Within DFT (r2SCAN), Zn$_{2}$NiSr [Cmcm] is found to have an unscreened plasma energy of the conduction electrons of 4.62 eV, a smallest principal Drude plasma energy ħω_p of 3.12 eV, a lowest plasmon energy of 10.84 eV, a −ε$_{1}$/ε$_{2}$ at 633 nm of 0.61, an α$_{s}$ (opaque sample) of 36 % and a visible light transmission (VLT) through a 10 nm film of 37 %.
Ag$_{5}$Sc [P4/mmm] was studied in MACE-MPA-0 (machine-learned potential), where its V/N equals 18.8 Å³/atom.
Within DFT (r2SCAN), TbNd$_{2}$Na$_{3}$S$_{6}$ [C2/m] (remark: 4f levels left out) is found to have an energy above hull (E$_{hull}$) of 3 meV per atom and a ρ$_{calc}$ of 4.10 g cm⁻³.
Within hybrid DFT (HSE06), GeSi$_{6}$C$_{7}$ [Imm2] is found to have a V/N of 10.5 Å³/atom.
antiperovskite SnBa$_{3}$O was studied in derived from Boltzmann transport at a constant relaxation time (r2SCAN's bands fitted to HSE06's, with spin-orbit coupling), and from Boltzmann transport with scattering in proportion to the density of states (r2SCAN's bands fitted to HSE06's, with spin-orbit coupling), where its two-model consensus thermoelectric power at 300 K with no doping equals -1 μV K⁻¹.
Within HSE06 + SOC, electrons in Ga8As7P [F-43m] is found to have a Seebeck coefficient at 300 K and a carrier concentration of 1e+18 cm⁻³ of -174 μV K⁻¹, a Seebeck coefficient at 300 K and a carrier concentration of 1e+19 cm⁻³ of -53 μV K⁻¹ and a Seebeck coefficient at 300 K and a carrier concentration of 1e+20 cm⁻³ of -84 μV K⁻¹.
WS$_{2}$(0001) on Na$_{3}$Sb(0001) was studied in r2SCAN+rVV10, where its separation work equals 0.370 J/m^2, its shortest distance across the interface equals 3.00 Å and its interfacial dipole shift equals 1.29 eV.
Within r2SCAN+rVV10, C$_{18}$H$_{30}$CdN$_{4}$O$_{6}$S$_{2}$ [P$\bar{1}$] is found to have a V/N of 8.8 Å³/atom.
GaAg$_{8}$ [I4/mmm] was studied in hybrid DFT (HSE06), where its formation energy equals -0.01 eV atom⁻¹.
Co$_{8}$Ru [I4/mmm] was studied in DFT-PBEsol, where its formation energy equals 0.11 eV atom⁻¹.
Within DFT (r2SCAN), In$_{8}$Ag$_{6}$Cu$_{3}$Eu$_{2}$ [R$\bar{3}$m] is found to have a calculated energy band gap of 0.00 eV.
Within DFT (r2SCAN), CuMn$_{3}$C [Pm$\bar{3}$m] is found to have a ρ$_{calc}$ of 6.48 g cm⁻³, a decomposition energy (negative if stable) of 76 meV per atom, an atomisation energy per atom of 4.26 eV atom⁻¹ and a total density of states (TDOS) at E$_{F}$ of 0.41 per eV per atom.